First-principles data

formula & space group & method & n (λ = 589 nm, E at 19° to c) & n$_b$(589 nm) & index of refraction at 589 nm along a principal axis tilted 14° from a \\
\hline
C$_4$H$_8$ClN & P2$_1$/c, monoclinic & r2SCAN+rVV10 shifted to the HSE06 gap & 1.55 & 1.58 & 1.76 \\